Calculations on Cu4InP10 (R3m, No. 160) with DFT (r2SCAN) yield a shear modulus of elasticity of 41.6 GPa, an elastic modulus of 104 GPa, a Poisson ratio of 0.25, a mass density of 4.15 g cm⁻³, a hydrostatic bulk modulus of 67.1 GPa and a universal elastic anisotropy index of 0.80. Calculations on CdInPS (P3m1) with DFT (r2SCAN) yield a shear modulus of elasticity of 25 GPa and an elastic modulus of 67 GPa. Calculations on La4RuAg (F-43m, No. 216) with DFT (r2SCAN) yield a shear modulus of elasticity of 9.2 GPa, an elastic modulus of 25.9 GPa, a Poisson ratio of 0.41, a mass density of 7.28 g cm⁻³, a hydrostatic bulk modulus of 48.9 GPa and a universal elastic anisotropy index of 0.01. Calculations on SrCaCuSi3 (Fmmm, No. 69) with DFT (r2SCAN) yield a shear modulus of elasticity of 55.3 GPa, an elastic modulus of 131 GPa, a Poisson ratio of 0.19, a mass density of 3.56 g cm⁻³, a hydrostatic bulk modulus of 67.3 GPa and a universal elastic anisotropy index of 0.56. Calculations on ZnCO3·5H2O (P-1, No. 2) with r2SCAN+rVV10 yield a shear modulus of elasticity of 16 GPa and an elastic modulus of 40 GPa. With DFT (r2SCAN), we obtain for NbMo3B4 (Amm2) a shear modulus of elasticity of 204 GPa, an elastic modulus of 501 GPa, a Poisson ratio of 0.23, a mass density of 8.34 g cm⁻³, a hydrostatic bulk modulus of 310 GPa and a universal elastic anisotropy index of 0.12. With DFT (r2SCAN), we obtain for CoPt3 (R-3m, No. 166) a shear modulus of elasticity of 88.3 GPa, an elastic modulus of 237 GPa, a Poisson ratio of 0.34, a mass density of 18.5 g cm⁻³, a hydrostatic bulk modulus of 247 GPa and a universal elastic anisotropy index of 1.0. With r2SCAN+U, we obtain for Cs2Co(SO4)2·6H2O (P21/c) a shear modulus of elasticity of 9.6 GPa, an elastic modulus of 25.7 GPa, a Poisson ratio of 0.34, a mass density of 2.87 g cm⁻³, a hydrostatic bulk modulus of 27.1 GPa and a universal elastic anisotropy index of 0.91. With DFT (r2SCAN), we obtain for Ta4Mn (I4/m, No. 87) a shear modulus of elasticity of 68.9 GPa, an elastic modulus of 187 GPa, a Poisson ratio of 0.36, a mass density of 15.6 g cm⁻³, a hydrostatic bulk modulus of 217 GPa and a universal elastic anisotropy index of 0.05. With r2SCAN+rVV10, we obtain for ZrP2S7 (Fddd, No. 70) a shear modulus of elasticity of 14.4 GPa, an elastic modulus of 34.7 GPa, a Poisson ratio of 0.20, a mass density of 2.62 g cm⁻³, a hydrostatic bulk modulus of 17.9 GPa and a universal elastic anisotropy index of 1.3. With DFT (r2SCAN), we obtain for CaAl4O7 (C2/c) a shear modulus of elasticity of 49 GPa and an elastic modulus of 129 GPa. Calculations on Y2RuGe2 (C2/m, No. 12) with DFT (r2SCAN) yield a shear modulus of elasticity of 58.5 GPa, an elastic modulus of 148 GPa, a Poisson ratio of 0.26, a mass density of 6.83 g cm⁻³, a hydrostatic bulk modulus of 103 GPa and a universal elastic anisotropy index of 0.19. Calculations on Y4CuAl12 (Im-3m, No. 229) with DFT (r2SCAN) yield a shear modulus of elasticity of 61.4 GPa, an elastic modulus of 148 GPa, a Poisson ratio of 0.20, a mass density of 3.88 g cm⁻³, a hydrostatic bulk modulus of 83.3 GPa and a universal elastic anisotropy index of 0.00. Calculations on Y8As3PSe3 (R-3m, No. 166) with r2SCAN+rVV10 yield a shear modulus of elasticity of 48.9 GPa, an elastic modulus of 121 GPa, a Poisson ratio of 0.24, a mass density of 5.31 g cm⁻³, a hydrostatic bulk modulus of 77.1 GPa and a universal elastic anisotropy index of 0.72. With DFT (r2SCAN), we obtain for stillwellite-type LaGeBO5 (P3_1, No. 144) a shear modulus of elasticity of 65 GPa and an elastic modulus of 169 GPa. Calculations on LiAlO2 (P-4m2) with DFT (r2SCAN) yield a shear modulus of elasticity of 65 GPa and an elastic modulus of 164 GPa. Calculations on BiIr2O6 (P-31m, No. 162) with DFT (r2SCAN) yield a shear modulus of elasticity of 58.9 GPa, an elastic modulus of 156 GPa, a Poisson ratio of 0.32, a mass density of 9.91 g cm⁻³, a hydrostatic bulk modulus of 134 GPa and a universal elastic anisotropy index of 0.79. With r2SCAN+rVV10, we obtain for KLiS (P6_3/mmc, No. 194) a shear modulus of elasticity of 23 GPa and an elastic modulus of 55 GPa. With DFT (r2SCAN), we obtain for Zr2ZnN (Cmcm, No. 63) a shear modulus of elasticity of 93 GPa and an elastic modulus of 232 GPa. With DFT (r2SCAN), we obtain for GdHg (Pm-3m, No. 221) a shear modulus of elasticity of 25.2 GPa, an elastic modulus of 67.4 GPa, a Poisson ratio of 0.34, a mass density of 11.4 g cm⁻³, a hydrostatic bulk modulus of 68.1 GPa and a universal elastic anisotropy index of 0.83. Calculations on AgCoIrF6 (P-31c, No. 163) with r2SCAN+U yield a shear modulus of elasticity of 14.9 GPa, an elastic modulus of 40.9 GPa, a Poisson ratio of 0.37, a mass density of 6.08 g cm⁻³, a hydrostatic bulk modulus of 46.3 GPa and a universal elastic anisotropy index of 1.1. Calculations on La3RhGa3Sn2 (P-62m) with DFT (r2SCAN) yield a shear modulus of elasticity of 33.1 GPa, an elastic modulus of 84.5 GPa, a Poisson ratio of 0.28, a mass density of 7.18 g cm⁻³, a hydrostatic bulk modulus of 61.7 GPa and a universal elastic anisotropy index of 1.3. With DFT (r2SCAN), we obtain for Sr3LaMg8 (R3m, No. 160) a shear modulus of elasticity of 19.2 GPa, an elastic modulus of 47.3 GPa, a Poisson ratio of 0.23, a mass density of 2.70 g cm⁻³, a hydrostatic bulk modulus of 29.7 GPa and a universal elastic anisotropy index of 0.26. Calculations on LiScSiO4 (Pnma) with DFT (r2SCAN) yield a shear modulus of elasticity of 70 GPa and an elastic modulus of 174 GPa.